Task: estimate the r2SCAN result for Lu3SeS2 (P-3m1).
Answer: unit cell volume (6 atoms) 121.1 Å³ and volume per atom 20.19 Å³

Task: estimate the PBEsol result for CoPdMn (P-3m1) (remark: not the ground state).
Answer: volume of the conventional unit cell 74.77 Å³ and number of formula units Z 2